Computed values

HSE06 run on Pb4ZrTi3O12 (I4mm), Tl on Pb's site finished: transition level (+/-) above Ev = 0.76 eV, transition level (+/-) below Ec = 2.57 eV
HSE06 run on InAl3N4 (Cm), interstitial N finished: double donor level (2+/+) above Ev = 0.29 eV, double donor level (2+/+) below Ec = 3.21 eV, donor level (+/0) above Ev = 1.67 eV, donor level (+/0) below Ec = 1.83 eV, acceptor level (0/-) above Ev = 2.38 eV, acceptor level (0/-) below Ec = 1.12 eV
r²SCAN with HSE06 band edges run on hexagonal GaInO3 (No. 194), Sn on the In site finished: donor level (+/0) above Ev = 3.25 eV, donor level (+/0) below Ec = 0.02 eV
HSE06 run on Bi3In4S10 (P-1), Cl on S's site, site 2i at 0.38 0.46 0.67 (remark: further charges may be stable) finished: donor level (+/0) above Ev = 1.58 eV, donor level (+/0) below Ec = 0.00 eV